Simulation summary

## Bi2Pt2O7 (Fd-3m)
hybrid DFT (HSE06) results
computed E_gap: 2.1 eV

## Cs2MgH4 (No. 139), at 300 K
DFT (r2SCAN) results
κ_lat (a axis): 6.4 W m⁻¹ K⁻¹
κ_L,b: 6.4 W m⁻¹ K⁻¹
lattice part of the thermal conductivity along c: 1.7 W m⁻¹ K⁻¹

## YSc5Pt6 (No. 65)
DFT (r2SCAN) results
4d orbital population per Y atom (occupied states): 2.2
yttrium 4d band centre (filled states only, Fermi level at zero): -3.32 eV
3d orbital population per Sc atom (occupied states): 1.8
scandium 3d band centre (filled states only, Fermi level at zero): -3.03 eV
5d orbital population per Pt atom (occupied states): 9.0
platinum 5d band centre (filled states only, Fermi level at zero): -3.76 eV

## C10H8Br2CuN2 (No. 15)
r2SCAN+rVV10 results
2p orbital population per N atom (occupied states): 3.4
occupied N 2p band centre relative to the VBM: -5.13 eV
1s orbital population per H atom (occupied states): 0.7
occupied H 1s band centre relative to the VBM: -6.29 eV
3d orbital population per Cu atom (occupied states): 9.4
occupied Cu 3d band centre relative to the VBM: -2.23 eV

## ordered Rb0.5Li0.5FeCl4 (No. 12)
r2SCAN+U+rVV10 results
electric field gradient (EFG) V_zz at rubidium nuclei: -4.27 ×10²¹ V/m²
(V_xx − V_yy)/V_zz at the Rb site: 0.61
Rb NQCC (absolute value): 13.8 MHz
frequency of the uppermost Rb NQR line: 7.31 MHz
electric field gradient (EFG) V_zz at lithium nuclei: 0.037 ×10²¹ V/m²
(V_xx − V_yy)/V_zz at the Li site: 0.98

## RbTlNb2Mo2O12 (No. 160)
DFT (r2SCAN) results
formation energy per atom: -2.3 eV/atom

## SnPbGe2 (Pmn21)
DFT (r2SCAN) results
mean density of states in a window of roughly ±0.4 eV centred on E_F: 0.100 states/eV per atom
total energy with respect to the Pmc21-ordered phase: 0.871 meV/atom

## ScHfAu2Ga2(0001) surface (No. 187), top layer Au, then Ga
DFT (r2SCAN) results
work function Φ: 4.9 eV

## steedeite (NaMn2H2Si3BO11)
r2SCAN+U results
magnetisation μ_0M: 0.55 T

## CdPuCl6 (No. 12)
hybrid DFT (HSE06) results
computed E_gap: 2.6 eV

## La2Ce3YN6 (No. 12)
DFT (r2SCAN) results
4f orbital population per Ce atom (occupied states): 1.0
cerium 4f band centre (filled states only, Fermi level at zero): -1.07 eV
4d orbital population per Y atom (occupied states): 1.4
yttrium 4d band centre (filled states only, Fermi level at zero): -2.65 eV
2p orbital population per N atom (occupied states): 4.0
nitrogen 2p band centre (filled states only, Fermi level at zero): -2.71 eV

## Zr4TcZn3 (No. 229)
DFT (r2SCAN) results
G-modulus: 54 GPa
Young's modulus of elasticity: 142 GPa